DFT results

GW (G₀W₀@HSE06) run on Ag6CrF12 in R-3 finished: distance between the two spins' valence tops = 1.15 eV, distance between the two spins' conduction bottoms = 2.66 eV, quasiparticle weight at valence top = 0.54, quasiparticle weight at conduction bottom = 0.56
GW (G₀W₀@r²SCAN) run on V2OF5 in P1 finished: distance between the two spins' valence tops = 3.76 eV, distance between the two spins' conduction bottoms = 0.92 eV, quasiparticle weight at valence top = 0.61, quasiparticle weight at conduction bottom = 0.58